Simulation summary

1. non-crystalline Ta0.2857O0.7143, C atom occupying a Ta site, averaged over sites: hybrid DFT (HSE06) (remark: this method failed its lab check; a learned potential made the glass; the carrier often lies away from the defect) transition level ε(0/−1) measured from the VBM 1.09 eV, transition level ε(0/−1) measured down from the CBM 3.79 eV, transition level ε(−1/−2) measured from the VBM 4.63 eV, transition level ε(−1/−2) measured down from the CBM 0.25 eV, transition level ε(−2/−3) measured from the VBM 4.30 eV, transition level ε(−2/−3) measured down from the CBM 0.58 eV
2. non-crystalline Al2O3-K2O-CaO-SiO2 (27.7 mol% Al2O3, 23.4 mol% SiO2 and 18.2 mol% K2O, balance CaO): r²SCAN+rVV10 (remark: a learned potential made the glass; this method failed its lab check; its conductivities tend to be low) κAF(300 K) 0.761 W/(m·K), thermal diffusivity D at T = 300 K 0.386 mm²/s
3. double perovskite calcium magnesium tungstate, hole carriers: HSE06+SOC (remark: The holes are so heavy that they may hop rather than move in bands, which the calculation assumes) Seebeck coefficient S at T = 900 K and doping concentration 1e+18 cm⁻³ 933 uV/K, Seebeck coefficient S at T = 900 K and doping concentration 1e+19 cm⁻³ 736 uV/K, Seebeck coefficient S at T = 900 K and doping concentration 1e+20 cm⁻³ 537 uV/K, Seebeck coefficient S at T = 900 K and doping concentration 1e+21 cm⁻³ 341 uV/K
4. V6CSb (space group R-3): DFT (r2SCAN) mass density 6.866 g/cc, mean nearest-neighbour distance 2.096 Å, lattice parameter along the a axis 7.345 Å, lattice parameter c 6.824 Å, average distance from the V site to its first coordination shell 2.001 Å
5. Sr5Ta2O10 (space group P2_1, no. 4): r²SCANh magnetic moment 0.00 μB/atom
6. alpha-quartz silica (space group P3_221, no. 154), complex of an As atom occupying a Si lattice site and a H interstitial defect: hybrid DFT (HSE06) (remark: As_Si–H_i(+2) is lower with its parts further apart) binding energy of the complex (Fermi level at the valence band maximum, positive = bound) -1.41 eV
7. CuIn3P2Te2 (space group P-4m2, no. 115), electron transport: r²SCAN+SOC (remark: The undoped crystal's own electrons and holes change the coefficient by 10 μV/K or more up to 10¹⁸ per cm³ at 600 K and up to 10¹⁹ at 900 K, and the second set's often at heavier doping and lower temperature too. Those values hang on the gap, and on giving electrons and holes the same relaxation time. r2SCAN usually makes a gap too narrow. HSE06 gives these bands a gap of 0.66 eV) peak relaxation-time-normalized power factor at 300 K 2.9 ×10¹⁰ W/(m K² s), peak relaxation-time-normalized power factor at 600 K 12 ×10¹⁰ W/(m K² s), peak relaxation-time-normalized power factor at 900 K 28 ×10¹⁰ W/(m K² s)
8. anti-ThCr2Si2-type Dy2BiO2, under 10 GPa pressure: EV93 DOS near EF (about ±0.2 eV) 1.865 states/eV per atom, degree of spin polarisation around EF -93.61 %, highest spin moment of any atom 4.753 μ_B
9. Ir4NiSi2 (space group R-3m, no. 166), under biaxial strain of +1.5% in the (0001) plane: PET-OMAD-S (machine-learned potential) mean atomic volume 13.7 A^3/atom
10. AgScSe2 (space group P3m1, no. 156): r²SCAN+rVV10 elastic shear modulus 14 GPa, elastic modulus 39 GPa
11. Sc2ZnSb4 (space group P-4m2): hybrid DFT (HSE06) (remark: doubtful: it includes the strain energy of another functional's geometry) E_f -0.57 eV per atom
12. pseudowollastonite-type barium germanate, 300 K: DFT (r2SCAN) lattice contribution to the thermal conductivity along a within one grain of size 100 nm 1.4 W/(m·K), grain-interior phonon thermal conductivity parallel to b at 100 nm grain size 1.4 W/(m·K), c-axis lattice thermal conductivity of a single 100 nm grain 2.0 W/(m·K)
13. CaF2 (calcium fluoride) (space group Fm-3m, no. 225), complex of a F interstitial and a F interstitial: hybrid DFT (HSE06) (remark: the host may rearrange around F_i(+1)) binding energy of the complex (F_i⁰ + F_i⁺¹ → (F_i–F_i)⁺¹, positive = bound) 0.40 eV
14. HfSiO4 (hafnium silicate), K_i migration, zircon-type, q = +1: DFT (r2SCAN) (remark: this method missed its lab check) Em along [0 0 1] 0.05 eV
15. KNpO2(NO3)3 (space group C2/c, no. 15): r²SCAN+U E_f -1.27 eV per atom
16. TlAgMnSnI6 (space group R3, no. 146): MACE-MPA-0 (machine-learned potential) mean atomic volume 39.2 A^3/atom